Calculated properties

CsTh$_{2}$Ni$_{6}$Si$_{6}$ (I4/mmm) was studied in r²SCAN, where its volume equals 18 Å³ per atom.
Within r²SCAN, Co$_{2}$Sn$_{2}$Ge (P$\bar{3}$m1) is found to have a volume of 17 Å³ per atom.
Zr$_{2}$N$_{2}$O (I4/mmm) (biaxially strained by +2% in the (100) plane) was studied in GLLB-SC (remark: doubtful), where its hole mass (harmonic mean over directions) equals 0.851 m_e.
Within r²SCAN, NiAs-type BaO (P63/mmc) is found to have a calculated least direct gap of 2.97 eV. In experiments on BaO (NaCl type, Fm-3m), the smallest direct gap is 3.98 eV (single crystal, 2 K, direct gap at X point).